## BaCu2Ga5 (Immm)
DFT-PBEsol results
volume: 18.3 Å^3/atom

## GdB12 (Fm-3m)
DFT-r2SCAN results
free-carrier plasma energy without interband screening: 4.67 eV
lowest plasmon energy: 1.49 eV
width Δ(ħω) of the transparency band above the plasmon: 0.00 eV
solar energy absorption of an opaque layer: 53 %
VLT (10 nm film): 44 %
mean interband ε″ (800–2500 nm): 11

## orthorhombic Sc5Nb (No. 65)
DFT-r2SCAN results
magnetic transition temperature (MFA): 25 K
Curie–Weiss temperature: -26 K

## orthorhombic BaSn3S4 (No. 63)
r2SCAN+rVV10 shifted to the HSE06 gap results
real part of the refractive index for E ∥ a at 589 nm: 3.51
refractive index along the b axis at 589 nm: 3.15
refractive index along the c axis at 589 nm: 3.65

## orthorhombic SrMg2CrN4 (No. 31), at T = 600 K
DFT-r2SCAN results
percentage ratio of third-order to harmonic forces under classical thermal sampling: 21
100 × τ_4ph⁻¹/τ_total⁻¹ for heat-carrying modes: 8
100 × κ_C/(κ_P + κ_C): 14

## monoclinic As2Se (No. 12)
rev-vdW-DF2 results
volume: 23.6 Å^3/atom

## monoclinic CdZn2S3 (No. 9)
DFT-HSE06 results
calculated band gap E_g: 2.83 eV

## monoclinic LaScNiS3 (No. 11), Se_S (4-fold site), on 1 of 12 sublattice sites
DFT-r2SCAN results
energy of substitution: 0.46 eV

## tetragonal SrRu2B2 (No. 139)
DFT-r2SCAN results
elastic shear modulus: 47.2 GPa
modulus of elasticity: 123 GPa
transverse contraction ratio: 0.30
ρ: 6.17 g/cc
K: 93.4 GPa
universal anisotropy: 4.0

## monoclinic Rb2GeB4O9 (No. 4)
DFT-r2SCAN results
formation energy: -2.43 eV per atom

## monoclinic Au5Zn2Al2 (No. 12)
DFT-r2SCAN results
imaginary dielectric function ε_2 (interband only) at 3 eV: 8.1
imaginary dielectric function ε_2 (interband only) at 5 eV: 3.5

## orthorhombic Ba2HfO4 (No. 55), positive charge carriers (holes)
r2SCAN + spin-orbit coupling results
S (600 K, doping 1e+18 cm⁻³): 789 uV/K
S (600 K, doping 1e+19 cm⁻³): 591 uV/K
S (600 K, doping 1e+20 cm⁻³): 393 uV/K
S (600 K, doping 1e+21 cm⁻³): 201 uV/K